Compound & Symmetry & Functional & Result \\
\hline
In2 S3 Sn1 Te2 & P1, no. 1 & r2SCAN & G_H 8.31 GPa; VRH-averaged elastic modulus E 21.08 GPa; ω_max(Γ) of the simulation cell 367.2 cm⁻¹; ν_H 0.269; polycrystalline longitudinal elastic wave velocity v_l 2.534 km s⁻¹; polycrystalline transverse sound velocity 1.425 km s⁻¹ \\
titanium tungsten molybdenum carbide Ti₂WMoC₄ & C2/m, no. 12 & PET-OMat-S (machine-learned potential) & G_H 186.6 GPa; VRH-averaged elastic modulus E 462.0 GPa; ν_H 0.238; polycrystalline longitudinal elastic wave velocity v_l 7.970 km s⁻¹; polycrystalline transverse sound velocity 4.673 km s⁻¹; Debye temperature (elastic) 709.2 K \\
K5AuI4 & C2/m & PBEsol & G_H 5.97 GPa; VRH-averaged elastic modulus E 15.39 GPa; ν_H 0.288; polycrystalline longitudinal elastic wave velocity v_l 2.367 km s⁻¹; polycrystalline transverse sound velocity 1.291 km s⁻¹ \\
CoPtAl5 & Cm & EAM (force field) & G_H 44.01 GPa; VRH-averaged elastic modulus E 116.1 GPa; ν_H 0.319; polycrystalline longitudinal elastic wave velocity v_l 5.205 km s⁻¹; polycrystalline transverse sound velocity 2.685 km s⁻¹; Debye temperature (elastic) 362.0 K \\
lutetium copper aluminum germanide LuCuAl₄Ge₂ & R3̄m, no. 166 & PET-OMat-S (machine-learned potential) & G_H 43.59 GPa; VRH-averaged elastic modulus E 111.0 GPa; second-order elastic constant C11 147.9 GPa; second-order elastic constant C12 55.47 GPa; second-order elastic constant C13 50.94 GPa; second-order elastic constant C33 127.8 GPa \\
lutetium aluminum nitride Lu₄Al₃N₇ & R3m, no. 160 & PET-OMat-S (machine-learned potential) & G_H 116.7 GPa; VRH-averaged elastic modulus E 291.9 GPa; second-order elastic constant C11 363.4 GPa; second-order elastic constant C12 135.9 GPa; second-order elastic constant C13 79.55 GPa; second-order elastic constant C33 434.5 GPa \\
Pd₃Pt₅Ag intermetallic & Imm2, no. 44 & EAM (force field) & G_H 63.15 GPa; VRH-averaged elastic modulus E 175.0 GPa; ω_max(Γ) of the simulation cell 193.0 cm⁻¹; mixing energy relative to Pt₈Ag and Pd₈Ag in the I4/mmm structure 8.883 meV atom⁻¹; ν_H 0.386; polycrystalline longitudinal elastic wave velocity v_l 4.420 km s⁻¹ \\
Al2 B1 N1 P2 & Cm, no. 8 & MACE-MPA-0 (machine-learned potential) & G_H 50.76 GPa; VRH-averaged elastic modulus E 130.2 GPa; ν_H 0.282; empirically estimated Vickers hardness 7.665 GPa; polycrystalline longitudinal elastic wave velocity v_l 7.783 km s⁻¹; polycrystalline transverse sound velocity 4.286 km s⁻¹ \\